Computed values

At the MACE-MPA-0 (machine-learned potential) level, trigonal WMo$_{2}$Hf$_{3}$C$_{3}$N$_{3}$ [P31m, #157] shows a cell volume V (12 atoms) of 135.8 Å³.
According to r²SCAN, monoclinic CuPt$_{3}$Pd$_{6}$ [P2$_{1}$/m, #11] has a cell volume V of 294.0 Å³, a number of atoms in the cell of 20 and a volume per atom of 14.70 Å³.
At the GGA-PBEsol level, Sn3CdSSe3 [R3m] shows a cell volume V (hexagonal axes, Z = 3) of 592.3 Å³.
At the r²SCAN level, orthorhombic ordered In$_{0.5}$Ga$_{0.5}$P$_{0.5}$As$_{0.5}$ [Pmm2, #25] shows a cell volume V of 96.69 Å³ and a number of atoms in the cell of 4.
At the r²SCAN level, tetragonal Mg$_{4}$CdO$_{5}$ [I$\bar{4}$m2, #119] shows a cell volume V of 253.2 Å³, a number of formula units Z of 2 and a volume per atom of 12.66 Å³.
According to r²SCAN, orthorhombic GaIrSc [Pnma, #62] has a cell volume V (Z = 4) of 203.3 Å³.
At the HSE level, hexagonal Ni$_{2}$La$_{2}$SiAs [P$\bar{6}$m2, #187] shows a cell volume V (6 atoms) of 123.1 Å³.
At the DFT-LDA level, trigonal AlGaBAs$_{3}$ [P3m1, #156] shows a cell volume V (6 atoms) of 115.8 Å³.
According to r²SCAN, monoclinic Al$_{2}$S$_{3}$ [Cc, #9] has a cell volume V (20 atoms) of 438.0 Å³.
At the PET-MAD-S 1.6 (machine-learned potential) level, monoclinic ordered BeSnP$_{1.5}$As$_{0.5}$ [C2, #5] shows a cell volume V of 328.0 Å³ and a number of atoms in the cell of 16.
At the SOGGA11 level, Zr4Zn2In5 [P2/m] shows a cell volume V (11 atoms) of 242.4 Å³.
At the r2SCAN+D3(BJ) level, trigonal Cu$_{2}$AgPd$_{3}$ [P$\bar{3}$m1, #164] shows a cell volume V of 83.82 Å³ and a number of formula units Z of 1.
According to HSE, orthorhombic CdCu$_{2}$SiS$_{2}$Se$_{2}$ [Fmm2, #42] has a cell volume V (Z = 4) of 672.9 Å³ and a volume per atom of 21.03 Å³.
At the PET-OMat-S+D3(BJ) (machine-learned potential) level, monoclinic ordered Cd$_{0.5}$Hg$_{0.5}$Cl$_{2}$ [C2/m, #12] shows a cell volume V of 308.4 Å³, a number of atoms in the cell of 12 and a volume per atom of 25.70 Å³.
At the DFT-LDA level, tetragonal GaIn$_{3}$Te$_{4}$ [I422, #97] shows a cell volume V of 467.2 Å³ and a number of formula units Z of 2.
According to r2SCAN+rVV10, LaAl [Cmcm] has a cell volume V (16 atoms) of 420.0 Å³.
At the r²SCAN level, MgPt5As [P4/mmm] shows a cell volume V of 111.0 Å³, a number of atoms in the cell of 7 and a volume per atom of 15.85 Å³.
At the r2SCAN+D3(BJ) level, monoclinic Ga$_{4}$S$_{3}$Te$_{3}$ [Cm, #8] shows a cell volume V of 505.1 Å³ and a number of formula units Z of 2.
At the PET-MAD-S 1.6 (machine-learned potential) level, trigonal Cd$_{2}$PI [P3m1, #156] shows a cell volume V of 127.6 Å³, a number of formula units Z of 1 and a volume per atom of 31.91 Å³.
According to HSE12s, MoPt2 [Immm] has a cell volume V of 88.79 Å³ and a number of atoms in the cell of 6.
According to rVV10, trigonal MoW$_{2}$S$_{5}$Te [P3m1, #156] has a cell volume V of 177.7 Å³ and a number of formula units Z of 1.
At the SevenNet-l3i5 (machine-learned potential) level, trigonal HfCr$_{2}$CN$_{2}$ [P3m1, #156] shows a cell volume V (12 atoms) of 118.6 Å³.
At the revTPSS level, monoclinic AgSbS [C2/m, #12] shows a cell volume V of 275.4 Å³ and a number of formula units Z of 4.
At the GGA-PBEsol level, monoclinic ZnCd$_{6}$STe$_{6}$ [Cm, #8] shows a cell volume V (Z = 2) of 888.7 Å³ and a volume per atom of 31.74 Å³.